{"formula": "AlPtMgLi", "sg": "F-43m", "xc": "r2SCAN", "real part ε1 of the complex permittivity for 633 nm light": -13, "imaginary part of the dielectric constant at a wavelength of 633 nm": 3.4}
{"formula": "SnCo2Ti2", "sg": "R-3m", "xc": "r2SCAN", "real part ε1 of the complex permittivity for 633 nm light": 6.2, "imaginary part of the dielectric constant at a wavelength of 633 nm": 27}
{"formula": "Al2SrBa2Ge2", "sg": "Immm", "xc": "r2SCAN", "real part ε1 of the complex permittivity for 633 nm light": 8.7, "imaginary part of the dielectric constant at a wavelength of 633 nm": 16}
{"formula": "IrSi4P4", "sg": "P1", "xc": "r2SCAN", "real part ε1 of the complex permittivity for 633 nm light": 7.5, "imaginary part of the dielectric constant at a wavelength of 633 nm": 2.1}
{"formula": "RbNa2Te2", "sg": "P21/m", "xc": "r2SCAN+rVV10", "real part ε1 of the complex permittivity for 633 nm light": 4.4, "imaginary part of the dielectric constant at a wavelength of 633 nm": 0.20}
{"formula": "Al2Pt5Sc", "sg": "I4/mmm", "xc": "r2SCAN", "real part ε1 of the complex permittivity for 633 nm light": 8.7, "imaginary part of the dielectric constant at a wavelength of 633 nm": 20}
{"formula": "Ga4Au2La3", "sg": "C2/m", "xc": "r2SCAN", "real part ε1 of the complex permittivity for 633 nm light": -3.1, "imaginary part of the dielectric constant at a wavelength of 633 nm": 23}
{"formula": "Ti3AlO", "sg": "Pm-3m", "xc": "r2SCAN", "real part ε1 of the complex permittivity for 633 nm light": 9.1, "imaginary part of the dielectric constant at a wavelength of 633 nm": 22}